Computed values

## Cu5TeS4 (space group P-3m1)
HSE06+D3 results
volume: 18 Å³ per atom

## CuO (space group P42/mmc), -0.8% uniaxial strain along [100]
r2SCAN results
lowest optical phonon at the zone centre (negative if imaginary): 176.1 cm⁻¹

## linzhiite (FeSi2)
r2SCAN results
vibrational free energy (50 K): 56 meV/atom
vibrational free energy (100 K): 56 meV/atom
vibrational free energy (200 K): 48 meV/atom
vibrational free energy (298 K): 32 meV/atom
vibrational free energy (600 K): -55 meV/atom
vibrational free energy (1000 K): -228 meV/atom

## tetragonal As2O3 (space group P42/n, #86)
r²SCAN+rVV10 results
hole mass (in the ab plane): 3.0 m_e
hole mass (along c): 5.5 m_e

## monoclinic RbFeS2 (space group C2/c, #15)
r²SCAN+rVV10 results
elastic constant (C44): 3.2 GPa
elastic constant (C55): 19.6 GPa
elastic constant (C66): 11.3 GPa
elastic constant (C15): -8.3 GPa
elastic constant (C25): -0.5 GPa
elastic constant (C35): -6.2 GPa

## monoclinic FeBr2 (space group C2/m, #12)
r²SCAN+U+rVV10 results
energy above hull: 0.0 meV/atom
density: 4.68 g/cm³
lab value: FeBr2 (P-3m1): density 4.64 g/cm³ (298 K)

## HgNbBr6 (space group C2/m)
r²SCAN+rVV10 results
electron mass within layers: 2.8 m_e
electron density of states mass: 4.5 m_e
effective density of conduction states at 300 K: 2.4e+20 per cm³
distance to the next conduction band of its spin: 0.03 eV
hole mass: 1.1 m_e
hole mass within layers: 0.76 m_e

## CdZn4Te4Se (space group Imm2), interstitial C
r²SCAN+rVV10 results
volume that one added C atom takes up: 7.7 Å³
change of the cell's net moment with one C atom added: 0.00 μB

## tetragonal RhPt2Au (space group P4mm, #99)
r2SCAN results
volume: 16 Å³ per atom

## hexagonal ZrCuSi (space group P-6m2, #187)
HSE06 results
density of states within about 0.4 eV of the Fermi level: 0.437 states/eV per atom
highest zone-centre vibration of the computed cell: 406.5 cm⁻¹

## PbEuI4 (space group P2/m)
r²SCAN+rVV10 results
calculated least direct gap: 0.88 eV
calculated band gap with spin-orbit coupling: 0.17 eV

## monoclinic AlNbO4 (space group C2/m), W on Nb's site
DD-RSH-CAM results
remark: further charges may be stable
transition level above valence band (+1/0): 4.66 eV
transition level below conduction band (+1/0): 1.98 eV

## α-BeCl2, missing Cl atom
r²SCAN+rVV10 with HSE06 band edges results
zero phonon line (hole capture at charge 0): 4.06 eV
relaxation energy (hole capture at charge 0): 1.88 eV
mean phonon energy (hole capture at charge 0): 61 meV
lower bound on the Huang Rhys factor (hole capture at charge 0): 31.0
classical barrier to nonradiative capture (hole capture at charge 0): 0.63 eV
emission peak if radiative (hole capture at charge 0): 2.17 eV

## trigonal Pd3Pt6Ag (space group P-3m1, #164)
r2SCAN results
elastic constant (C11): 327 GPa
elastic constant (C12): 169 GPa
elastic constant (C13): 165 GPa
elastic constant (C33): 311 GPa
elastic constant (C44): 34.4 GPa
elastic constant (C14): -6.0 GPa

## tetragonal BeAl2SiN4 (space group I-42m, #121), B incorporated on the Si sublattice
r²SCAN with HSE06 band edges results
remark: further charges may be stable
zero phonon line (electron capture at charge 0): 2.92 eV
relaxation energy (electron capture at charge 0): 1.51 eV
mean phonon energy (electron capture at charge 0): 60 meV
lower bound on the Huang Rhys factor (electron capture at charge 0): 25.2
classical barrier to nonradiative capture (electron capture at charge 0): 0.33 eV
emission peak if radiative (electron capture at charge 0): 1.42 eV

## orthorhombic Nb5W (space group Cmmm, #65)
r2SCAN results
colour CIELAB (L*): 80
colour CIELAB (a*): 1
colour CIELAB (b*): -1
colour CIELAB (C*): 2